{"formula": "NiSc₇I₁₂", "sg": "#148", "xc": "r2SCAN+rVV10", "total magnetic moment [μB per formula unit]": 0.00}